First-principles data

1. Ca2Ce3NpN6 (C2/m): r2SCAN meta-GGA local magnetic moment on Np 2.63 Bohr magnetons
2. La₂Zr₂O₅S₂ (I4/mmm): r2SCAN meta-GGA ΔH_f -3.4 eV/atom